Simulation summary

Q: What does DFT-r2SCAN give for Ca4YPd5 [#123]?
A: The unit cell volume (10 atoms) is 215.8 Å³.

Q: What does DFT-HSE06 give for gamma′-Ni3Al [Pm-3m]?
A: The unit cell volume (4 atoms) is 44.44 Å³ and the volume per atom is 11.11 Å³.

Q: What does GFN1-xTB (tight binding) give for CdGa2O4 spinel?
A: The unit cell volume (56 atoms) is 688.2 Å³.

Q: What does DFT-HSE06 give for NaAlSiO4 [#82]?
A: The unit cell volume (Z = 2) is 188.7 Å³ and the volume per atom is 13.48 Å³.

Task: estimate the DFT-PBE result for RbAlHf2O6 [#123].
Answer: unit cell volume (Z = 1) 145.7 Å³

Q: What does SevenNet-l3i5 (machine-learned potential) give for Mg2TaAlB8 [P6/mmm]?
A: The unit cell volume (12 atoms) is 110.3 Å³.

Task: estimate the r2SCAN+rVV10 result for InBN2 [#187].
Answer: unit cell volume (Z = 1) 56.49 Å³

Q: What does DFT-r2SCAN give for Sr4Rh [Cmce]?
A: The unit cell volume (Z = 4) is 896.2 Å³ and the volume per atom is 44.81 Å³.

Task: estimate the r2SCAN+rVV10 result for Bi23TcTe24Se24 [#8].
Answer: unit cell volume 4512 Å³ and number of atoms in the cell 144

Task: estimate the r2SCAN+rVV10 result for SrZr(BO3)2 [R-3].
Answer: unit cell volume (hexagonal axes, 30 atoms) 363.3 Å³

Task: estimate the DFT-PBEsol result for InB2PAs2 [#156].
Answer: unit cell volume (Z = 1) 102.2 Å³ and volume per atom 17.04 Å³

Q: What does DFT-r2SCAN give for chalcopyrite ZnSnN2?
A: The unit cell volume is 215.7 Å³ and the number of atoms in the cell is 16.